Calculated properties

Ag2 Si4 Sr3 (C2/m) by DFT-r2SCAN => Sr 4d contribution to N(EF) in states per eV per Sr atom 0.49, Ag 4d contribution to N(EF) in states per eV per Ag atom 0.071, Si 3p contribution to N(EF) in states per eV per Si atom 0.41
CuCo3Ni2S8 (R3m) by PBEsol+DMFT => largest long-lived d-shell local moment in the paramagnetic state 0.158 μ_B, max. d-shell μ_inst 1.309 μ_B
bismuth sulphate (P21/c) by DFT-r2SCAN => mean Bader charge on bismuth atoms 2.23 e, mean Bader charge on sulfur atoms 4.09 e, mean Bader charge on oxygen atoms -1.39 e
Cu (110)/ML PdSe2 contact by r²SCAN+rVV10 (remark: the sheet didn't stay whole) => unrelaxed work of adhesion 1.58 J/m^2, equilibrium interlayer distance deq 1.94 Å, WF of the contact 4.50 eV, E_vac(with sheet) − E_vac(without sheet) 0.442 eV
Mg1 Ni6 P4 (P-6m2) by DFT-r2SCAN => ε2 at 3 eV excluding the intraband (Drude) term 12, ε2 at 5 eV excluding the intraband (Drude) term 8.6
a-Si0.79Ca0.21Ox by r²SCAN+rVV10 (remark: a learned potential made the glass) => dens. 2.431 g cm⁻³, elastic modulus (E) 64.863 GPa, cation coordination number (mean) 4.357, mean nearest-neighbour bond distance 1.828 Å, ΔEf -3.049 eV per atom
Mg1 Mn1 O2 (P21/m) by DFT-r2SCAN => magnetization M 0.0 μB per atom
strontium hexaferrite (SrFe12O19) by B3LYP => heat of formation -1.9 eV per atom
Mg7In2Ga2 (C2/m) by DFT-r2SCAN => ρλ product along the least favorable axis 18.1 ×10⁻¹⁶ Ω m²
Br6 Cs2 Li1 Sb1 (Fm-3m) by r²SCAN+rVV10 => crystallographic density Dx 4.37 g cm⁻³, energy relative to competing phases 8 meV/atom, cohesive energy 2.96 eV per atom
C1 Se1 Zr2 (R3m) by DFT-r2SCAN => carbon electric field gradient (Vzz) 0.20 ×10²¹ V/m², carbon electric field gradient (EFG) asymmetry parameter 0.00, selenium electric field gradient (Vzz) 6.19 ×10²¹ V/m², selenium electric field gradient (EFG) asymmetry parameter 0.00
MgPtZn11 (C2/m) by DFT-r2SCAN => NN Zn–Zn separation 2.52 Å, nearest-neighbour Pt–Zn distance 2.57 Å, nearest-neighbour Mg–Zn distance 3.06 Å
CoNi15Zn4 (P4/mmm) by DFT-r2SCAN => ⟨V_Bader⟩(Co) 10.3 Å³, ⟨V_Bader⟩(Ni) 11.1 Å³, ⟨V_Bader⟩(Zn) 10.4 Å³
Au2 Bi1 Pd3 (Cmmm) by DFT-r2SCAN => ρλ product along the least favorable axis 22.5 ×10⁻¹⁶ Ω m²
hexagonal Ta2GaC (0001) on a cubic SiGe (110) substrate by r²SCAN+rVV10 (remark: this method failed a lab check: work of separation) => separation work 3.86 J/m^2
PbHgMnCl6 (P-31c) by r²SCAN+U+rVV10 => lead electric field gradient (Vzz) 0.58 ×10²¹ V/m², lead electric field gradient (EFG) asymmetry parameter 0.06, manganese electric field gradient (Vzz) -0.027 ×10²¹ V/m²
cubic barium tin oxide by DFT-PBE => orientation-averaged shear modulus G 88.7 GPa, isotropic modulus of elasticity E 218 GPa, aggregate Poisson's ratio 0.229, elastic stiffness c11 251 GPa, elastic stiffness c12 76.1 GPa, elastic stiffness c13 76.1 GPa; vs experiment: shear modulus 99.9 GPa (ceramic, 298 K, 95% dense), Young's modulus 244 GPa (cubic, ceramic), Poisson's ratio 0.22 (cubic, ceramic)
Ga1 Pd2 Sc1 (P63/mmc) by DFT-r2SCAN => ρλ product along the least favorable axis 15.4 ×10⁻¹⁶ Ω m²
Ba1 Cu2 Ge1 S3 Se1 (P1), -1% (100) biaxial strain by DFT-PBEsol => strain energy 1.262 meV/atom, avg. in-plane stress (+ = tension) -0.978 GPa
La3 Rh4 Sn13 (Pm-3n) by DFT-r2SCAN => unscreened plasma energy of the conduction electrons 1.88 eV, lowest bulk plasmon energy 14.15 eV, solar-weighted absorptance of an optically thick sample 40 %, light transmittance τv of a 10 nm layer 16 %, average interband ε₂ between 800 and 2500 nm 45
Rb2 Se4 Sm1 Y1 (P2/m) by r²SCAN+rVV10 => valence-band separation Ev1 − Ev2 0.00 eV
ethanedioic acid (Pbca) by DFT-HSE06 => calculated bandgap 5.0 eV
fluorite-type strontium dichloride (Fm-3m) by rev-vdW-DF2 => heat of formation -2.7 eV per atom; vs experiment: formation enthalpy -828.4 kJ/mol (298 K)
In2 La2 Mg15 (R-3m) by DFT-r2SCAN => La 5d contribution to N(EF) in states per eV per La atom 0.80, La 4f contribution to N(EF) in states per eV per La atom 0.11, In 5s contribution to N(EF) in states per eV per In atom 0.038, In 5p contribution to N(EF) in states per eV per In atom 0.29
O4 Si1 V2 (Pnma), neutral vanadium monovacancy (v_V), 4a site (0, 0, 0), V-rich conditions by r²SCAN+U => Δμ_tot 2.8 μ_B
Al1 Pt3 (Fm-3m) by rev-vdW-DF2 => density of electronic states g(E) within roughly 0.2 eV on either side of the Fermi level 0.581 states/eV per atom, average Fermi velocity 4.262 10⁵ m/s
Fe2 Hf1 Sn1 (Fm-3m) by DFT-r2SCAN => λ at the reflectance dip 520 nm, minimum reflectance of the dip 36 %
Pd4 Si1 (Fdd2) by DFT-r2SCAN => average interband ε₂ between 800 and 2500 nm 27
Ba2 Sn1 (Pnma), Sn monovacancy (V_Sn) by r²SCAN with HSE06 band edges (remark: further charges may be stable) => (2+/+) CTL above the VBM 0.34 eV, (2+/+) CTL below the CBM 0.02 eV, (+/0) CTL above the VBM 0.36 eV, (+/0) CTL below the CBM 0.01 eV
Gd2 In1 Ni2(110) surface (Cmmm), terminated by Gd over Ni by DFT-r2SCAN => site-projected magnetic moment of the outermost Gd atoms 7.04 μ_B
mercury(II) orthoborate (R-3c) by r²SCAN+rVV10 shifted to the HSE06 gap => refractive index for 589 nm light polarised normal to the c axis 2.13, refractive index along the c axis at 589 nm 1.84
O6 Ti1 V3 (R3) by MACE-MPA-0 (machine-learned potential) => lowest ω_opt(Γ) (< 0 if imaginary) 172.9 cm⁻¹